First-principles data

BaSr3Zn (space group Pm-3m) by r2SCAN -> spin polarisation at Fermi level -73 %